Simulation summary

- SrSi2 (space group P4332): r2SCAN + spin-orbit coupling (remark: The undoped crystal's own electrons and holes change the coefficient by 10 μV/K or more up to 10²⁰ per cm³ at 300 K, up to 10²⁰ at 600 K and up to 10²⁰ at 900 K, and the second set's often at heavier doping and lower temperature too. Those values hang on the overlap, and on giving electrons and holes the same relaxation time. r2SCAN can close a real gap. HSE06 gives these bands a gap of 0.05 eV) electrical conductivity per relaxation time σ/τ of the undoped material at 300 K 10 ×10¹⁸ per Ω m s, electrical conductivity per relaxation time σ/τ of the undoped material at 600 K 20 ×10¹⁸ per Ω m s, electrical conductivity per relaxation time σ/τ of the undoped material at 900 K 28 ×10¹⁸ per Ω m s
- CoMoB (space group Pnma): r2SCAN + spin-orbit coupling (remark: The undoped crystal's own electrons and holes change the coefficient by 10 μV/K or more up to 10²¹ per cm³ at 300 K, up to 10²¹ at 600 K and up to 10²¹ at 900 K, and the second set's often at heavier doping and lower temperature too. Those values hang on the overlap, and on giving electrons and holes the same relaxation time. r2SCAN can close a real gap. HSE06 gives these bands no gap) electrical conductivity per relaxation time σ/τ of the undoped material at 300 K 73 ×10¹⁸ per Ω m s, electrical conductivity per relaxation time σ/τ of the undoped material at 600 K 83 ×10¹⁸ per Ω m s, electrical conductivity per relaxation time σ/τ of the undoped material at 900 K 94 ×10¹⁸ per Ω m s
- CdSe (space group P63mc): HSE06 + spin-orbit coupling electrical conductivity per relaxation time σ/τ of the undoped material at 900 K 0.00072 ×10¹⁸ per Ω m s
- trigonal Te: r2SCAN + spin-orbit coupling (remark: The undoped crystal's own electrons and holes change the coefficient by 10 μV/K or more up to 10¹⁸ per cm³ at 300 K, up to 10¹⁹ at 600 K and up to 10²⁰ at 900 K, and the second set's often at heavier doping and lower temperature too. Those values hang on the gap, and on giving electrons and holes the same relaxation time. r2SCAN usually makes a gap too narrow. HSE06 gives these bands a gap of 0.37 eV) electrical conductivity per relaxation time σ/τ of the undoped material at 300 K 0.046 ×10¹⁸ per Ω m s, electrical conductivity per relaxation time σ/τ of the undoped material at 600 K 0.62 ×10¹⁸ per Ω m s, electrical conductivity per relaxation time σ/τ of the undoped material at 900 K 2.8 ×10¹⁸ per Ω m s
- Ni2BaS4 (space group P21/m): r2SCAN + spin-orbit coupling (remark: The undoped crystal's own electrons and holes change the coefficient by 10 μV/K or more up to 10¹⁸ per cm³ at 600 K and up to 10²⁰ at 900 K, and the second set's often at heavier doping and lower temperature too. Those values, of which some even have their sign reversed, hang on the gap, and on giving electrons and holes the same relaxation time. r2SCAN usually makes a gap too narrow. HSE06 gives these bands a gap of 1.95 eV) electrical conductivity per relaxation time σ/τ of the undoped material at 600 K 0.0058 ×10¹⁸ per Ω m s, electrical conductivity per relaxation time σ/τ of the undoped material at 900 K 0.12 ×10¹⁸ per Ω m s
- Sn2Pt2NbY (space group Pmn21): HSE06 + spin-orbit coupling intrinsic a-axis conductivity per unit relaxation time (σ_a/τ) at T = 600 K 0.0013 ×10¹⁸ per Ω m s, intrinsic a-axis conductivity per unit relaxation time (σ_a/τ) at T = 900 K 0.046 ×10¹⁸ per Ω m s, undoped electrical conductivity over relaxation time along the b axis at 600 K 0.00023 ×10¹⁸ per Ω m s, undoped electrical conductivity over relaxation time along the b axis at 900 K 0.0077 ×10¹⁸ per Ω m s, ratio of c-axis electrical conductivity to relaxation time at 600 K without doping 0.00093 ×10¹⁸ per Ω m s, ratio of c-axis electrical conductivity to relaxation time at 900 K without doping 0.034 ×10¹⁸ per Ω m s
- AuSrBaN (space group Cmcm): r2SCAN + spin-orbit coupling (remark: The undoped crystal's own electrons and holes change the coefficient by 10 μV/K or more up to 10¹⁹ per cm³ at 300 K, up to 10²⁰ at 600 K and up to 10²¹ at 900 K, and the second set's often at heavier doping and lower temperature too. Those values, of which some even have their sign reversed, hang on the gap, and on giving electrons and holes the same relaxation time. r2SCAN usually makes a gap too narrow) ratio of c-axis electrical conductivity to relaxation time at 300 K without doping 0.090 ×10¹⁸ per Ω m s, ratio of c-axis electrical conductivity to relaxation time at 600 K without doping 1.3 ×10¹⁸ per Ω m s, ratio of c-axis electrical conductivity to relaxation time at 900 K without doping 3.9 ×10¹⁸ per Ω m s
- Ge3Te2Se (space group Pmmn): HSE06 + spin-orbit coupling electrical conductivity per relaxation time σ/τ of the undoped material at 300 K 0.00034 ×10¹⁸ per Ω m s, electrical conductivity per relaxation time σ/τ of the undoped material at 600 K 0.11 ×10¹⁸ per Ω m s, electrical conductivity per relaxation time σ/τ of the undoped material at 900 K 1.2 ×10¹⁸ per Ω m s
- Sc2SiS (space group R-3m): r2SCAN + spin-orbit coupling (remark: The undoped crystal's own electrons and holes change the coefficient by 10 μV/K or more up to 10²¹ per cm³ at 300 K, up to 10²¹ at 600 K and up to 10²¹ at 900 K, and the second set's often at heavier doping and lower temperature too. Those values, of which some even have their sign reversed, hang on the overlap, and on giving electrons and holes the same relaxation time. r2SCAN can close a real gap. HSE06 gives these bands no gap) electrical conductivity per relaxation time σ/τ of the undoped material at 300 K 190 ×10¹⁸ per Ω m s, electrical conductivity per relaxation time σ/τ of the undoped material at 600 K 190 ×10¹⁸ per Ω m s, electrical conductivity per relaxation time σ/τ of the undoped material at 900 K 190 ×10¹⁸ per Ω m s
- TeSe5 (space group C2): r2SCAN + spin-orbit coupling (remark: The undoped crystal's own electrons and holes change the coefficient by 10 μV/K or more up to 10¹⁸ per cm³ at 900 K, and the second set's often at heavier doping and lower temperature too. Those values hang on the gap, and on giving electrons and holes the same relaxation time. r2SCAN usually makes a gap too narrow. HSE06 gives these bands a gap of 1.30 eV) electrical conductivity per relaxation time σ/τ of the undoped material at 600 K 0.0023 ×10¹⁸ per Ω m s, electrical conductivity per relaxation time σ/τ of the undoped material at 900 K 0.069 ×10¹⁸ per Ω m s
- ordered In0.5Ga0.5Sb (space group I-42d): HSE06 + spin-orbit coupling intrinsic a-axis conductivity per unit relaxation time (σ_a/τ) at T = 300 K 0.00045 ×10¹⁸ per Ω m s, intrinsic a-axis conductivity per unit relaxation time (σ_a/τ) at T = 600 K 0.051 ×10¹⁸ per Ω m s, intrinsic a-axis conductivity per unit relaxation time (σ_a/τ) at T = 900 K 0.30 ×10¹⁸ per Ω m s, ratio of c-axis electrical conductivity to relaxation time at 300 K without doping 0.00045 ×10¹⁸ per Ω m s, ratio of c-axis electrical conductivity to relaxation time at 600 K without doping 0.052 ×10¹⁸ per Ω m s, ratio of c-axis electrical conductivity to relaxation time at 900 K without doping 0.29 ×10¹⁸ per Ω m s
- ScBi3Se6 (space group P21/m): HSE06 + spin-orbit coupling ratio of electrical conductivity to relaxation time along the highest-conductivity axis at 300 K without doping 4.7e-05 ×10¹⁸ per Ω m s, ratio of electrical conductivity to relaxation time along the highest-conductivity axis at 600 K without doping 0.031 ×10¹⁸ per Ω m s, ratio of electrical conductivity to relaxation time along the highest-conductivity axis at 900 K without doping 0.31 ×10¹⁸ per Ω m s, undoped electrical conductivity over relaxation time along the second principal axis at 300 K 2.6e-05 ×10¹⁸ per Ω m s, undoped electrical conductivity over relaxation time along the second principal axis at 600 K 0.014 ×10¹⁸ per Ω m s, undoped electrical conductivity over relaxation time along the second principal axis at 900 K 0.17 ×10¹⁸ per Ω m s
- weberite-type Na2Te2O7: r2SCAN + spin-orbit coupling (remark: The holes are so heavy that they may hop rather than move in bands, which the calculation assumes) electrical conductivity per relaxation time σ/τ of the undoped material at 900 K 0.00068 ×10¹⁸ per Ω m s
- CuPt-ordered GaAs0.5P0.5: HSE06 + spin-orbit coupling electrical conductivity per relaxation time σ/τ of the undoped material at 900 K 0.00010 ×10¹⁸ per Ω m s
- Ag2GeSe2S (space group Cmc21): r2SCAN + spin-orbit coupling (remark: The undoped crystal's own electrons and holes change the coefficient by 10 μV/K or more up to 10¹⁸ per cm³ at 600 K and up to 10¹⁹ at 900 K, and the second set's often at heavier doping and lower temperature too. Those values, of which some even have their sign reversed, hang on the gap, and on giving electrons and holes the same relaxation time. r2SCAN usually makes a gap too narrow. HSE06 gives these bands a gap of 1.05 eV) electrical conductivity per relaxation time σ/τ of the undoped material at 300 K 0.00014 ×10¹⁸ per Ω m s, electrical conductivity per relaxation time σ/τ of the undoped material at 600 K 0.039 ×10¹⁸ per Ω m s, electrical conductivity per relaxation time σ/τ of the undoped material at 900 K 0.31 ×10¹⁸ per Ω m s
- MgCaSrSbP (space group Cmc21): HSE06 + spin-orbit coupling electrical conductivity per relaxation time σ/τ of the undoped material at 900 K 0.0011 ×10¹⁸ per Ω m s
- ScPdLaSe3 (space group P21/m): r2SCAN + spin-orbit coupling (remark: The undoped crystal's own electrons and holes change the coefficient by 10 μV/K or more up to 10²⁰ per cm³ at 300 K, up to 10²⁰ at 600 K and up to 10²⁰ at 900 K, and the second set's often at heavier doping and lower temperature too. Those values, of which some even have their sign reversed, hang on the overlap, and on giving electrons and holes the same relaxation time. r2SCAN can close a real gap. HSE06 gives these bands a gap of 0.21 eV) electrical conductivity per relaxation time σ/τ of the undoped material at 300 K 3.1 ×10¹⁸ per Ω m s, electrical conductivity per relaxation time σ/τ of the undoped material at 600 K 5.4 ×10¹⁸ per Ω m s, electrical conductivity per relaxation time σ/τ of the undoped material at 900 K 8.0 ×10¹⁸ per Ω m s
- Ir4Si5 (space group P21/m): r2SCAN + spin-orbit coupling (remark: The undoped crystal's own electrons and holes change the coefficient by 10 μV/K or more up to 10²¹ per cm³ at 300 K, up to 10²¹ at 600 K and up to 10²¹ at 900 K, and the second set's often at heavier doping and lower temperature too. Those values, of which some even have their sign reversed, hang on the overlap, and on giving electrons and holes the same relaxation time. HSE06 gives these bands no gap) ratio of electrical conductivity to relaxation time along the highest-conductivity axis at 300 K without doping 500 ×10¹⁸ per Ω m s, ratio of electrical conductivity to relaxation time along the highest-conductivity axis at 600 K without doping 500 ×10¹⁸ per Ω m s, ratio of electrical conductivity to relaxation time along the highest-conductivity axis at 900 K without doping 490 ×10¹⁸ per Ω m s, undoped electrical conductivity over relaxation time along the second principal axis at 300 K 140 ×10¹⁸ per Ω m s, undoped electrical conductivity over relaxation time along the second principal axis at 600 K 140 ×10¹⁸ per Ω m s, undoped electrical conductivity over relaxation time along the second principal axis at 900 K 140 ×10¹⁸ per Ω m s
- NiWP2 (space group P63/mmc): r2SCAN + spin-orbit coupling (remark: The undoped crystal's own electrons and holes change the coefficient by 10 μV/K or more up to 10²¹ per cm³ at 300 K, up to 10²¹ at 600 K and up to 10²¹ at 900 K, and the second set's often at heavier doping and lower temperature too. Those values, of which some even have their sign reversed, hang on the overlap, and on giving electrons and holes the same relaxation time. r2SCAN can close a real gap. HSE06 gives these bands no gap) intrinsic a-axis conductivity per unit relaxation time (σ_a/τ) at T = 300 K 220 ×10¹⁸ per Ω m s, intrinsic a-axis conductivity per unit relaxation time (σ_a/τ) at T = 600 K 220 ×10¹⁸ per Ω m s, intrinsic a-axis conductivity per unit relaxation time (σ_a/τ) at T = 900 K 220 ×10¹⁸ per Ω m s, ratio of c-axis electrical conductivity to relaxation time at 300 K without doping 250 ×10¹⁸ per Ω m s, ratio of c-axis electrical conductivity to relaxation time at 600 K without doping 250 ×10¹⁸ per Ω m s, ratio of c-axis electrical conductivity to relaxation time at 900 K without doping 250 ×10¹⁸ per Ω m s
- Cd4RbAs3 (space group R-3m): r2SCAN + spin-orbit coupling (remark: The undoped crystal's own electrons and holes change the coefficient by 10 μV/K or more up to 10¹⁹ per cm³ at 300 K, up to 10²⁰ at 600 K and up to 10²⁰ at 900 K, and the second set's often at heavier doping and lower temperature too. Those values, of which some even have their sign reversed, hang on the gap, and on giving electrons and holes the same relaxation time. r2SCAN usually makes a gap too narrow) intrinsic a-axis conductivity per unit relaxation time (σ_a/τ) at T = 300 K 2.1 ×10¹⁸ per Ω m s, intrinsic a-axis conductivity per unit relaxation time (σ_a/τ) at T = 600 K 5.9 ×10¹⁸ per Ω m s, intrinsic a-axis conductivity per unit relaxation time (σ_a/τ) at T = 900 K 9.8 ×10¹⁸ per Ω m s, ratio of c-axis electrical conductivity to relaxation time at 300 K without doping 0.13 ×10¹⁸ per Ω m s, ratio of c-axis electrical conductivity to relaxation time at 600 K without doping 0.25 ×10¹⁸ per Ω m s, ratio of c-axis electrical conductivity to relaxation time at 900 K without doping 0.38 ×10¹⁸ per Ω m s
- Ag3PSe4 (space group Pmn21): r2SCAN + spin-orbit coupling (remark: The undoped crystal's own electrons and holes change the coefficient by 10 μV/K or more up to 10¹⁹ per cm³ at 900 K, and the second set's often at heavier doping and lower temperature too. Those values hang on the gap, and on giving electrons and holes the same relaxation time. r2SCAN usually makes a gap too narrow. HSE06 gives these bands a gap of 1.40 eV) intrinsic a-axis conductivity per unit relaxation time (σ_a/τ) at T = 600 K 0.0027 ×10¹⁸ per Ω m s, intrinsic a-axis conductivity per unit relaxation time (σ_a/τ) at T = 900 K 0.071 ×10¹⁸ per Ω m s, undoped electrical conductivity over relaxation time along the b axis at 600 K 0.0019 ×10¹⁸ per Ω m s, undoped electrical conductivity over relaxation time along the b axis at 900 K 0.049 ×10¹⁸ per Ω m s, ratio of c-axis electrical conductivity to relaxation time at 600 K without doping 0.0018 ×10¹⁸ per Ω m s, ratio of c-axis electrical conductivity to relaxation time at 900 K without doping 0.042 ×10¹⁸ per Ω m s
- SnIn2ZnSb4 (space group I-42m): HSE06 + spin-orbit coupling electrical conductivity per relaxation time σ/τ of the undoped material at 300 K 0.012 ×10¹⁸ per Ω m s, electrical conductivity per relaxation time σ/τ of the undoped material at 600 K 0.21 ×10¹⁸ per Ω m s, electrical conductivity per relaxation time σ/τ of the undoped material at 900 K 0.72 ×10¹⁸ per Ω m s
- Cu2O3 (space group Fdd2): r2SCAN + spin-orbit coupling (remark: The undoped crystal's own electrons and holes change the coefficient by 10 μV/K or more up to 10¹⁸ per cm³ at 300 K, up to 10²⁰ at 600 K and up to 10²¹ at 900 K, and the second set's often at heavier doping and lower temperature too. Those values, of which some even have their sign reversed, hang on the gap, and on giving electrons and holes the same relaxation time. r2SCAN usually makes a gap too narrow. HSE06 gives these bands a gap of 1.52 eV; The holes are so heavy that they may hop rather than move in bands, which the calculation assumes) electrical conductivity per relaxation time σ/τ of the undoped material at 300 K 0.0048 ×10¹⁸ per Ω m s, electrical conductivity per relaxation time σ/τ of the undoped material at 600 K 0.63 ×10¹⁸ per Ω m s, electrical conductivity per relaxation time σ/τ of the undoped material at 900 K 3.5 ×10¹⁸ per Ω m s
- CrB-type SrGe (space group Cmcm): r2SCAN + spin-orbit coupling (remark: The undoped crystal's own electrons and holes change the coefficient by 10 μV/K or more up to 10²¹ per cm³ at 300 K, up to 10²¹ at 600 K and up to 10²¹ at 900 K, and the second set's often at heavier doping and lower temperature too. Those values, of which some even have their sign reversed, hang on the overlap, and on giving electrons and holes the same relaxation time. r2SCAN can close a real gap) ratio of c-axis electrical conductivity to relaxation time at 300 K without doping 230 ×10¹⁸ per Ω m s, ratio of c-axis electrical conductivity to relaxation time at 600 K without doping 230 ×10¹⁸ per Ω m s, ratio of c-axis electrical conductivity to relaxation time at 900 K without doping 230 ×10¹⁸ per Ω m s